Q: What does HSE give for a Ga-on-Zn antisite defect next to Sn incorporated on the Ga sublattice in GaInO₄Zn in P2/m, no. 10 (ordered alloy structure) (remark: shallow levels aren't counted)?
A: The most favorable charge state for all E_F from VBM to CBM is 2 e.

Q: What does HSE give for Hf on Ga's site next to Zr on Ga's site in β-Ga2O3 in C2/m (remark: shallow levels aren't counted)?
A: The most favorable charge state for all E_F from VBM to CBM is 2 e.

Q: What does HSE give for Te incorporated on the As sublattice next to Te incorporated on the As sublattice in CuAu-I ordered As₂GaIn in P4̄m2, no. 115 (ordered alloy structure) (remark: shallow levels aren't counted)?
A: The most favorable charge state for all E_F from VBM to CBM is 2 e.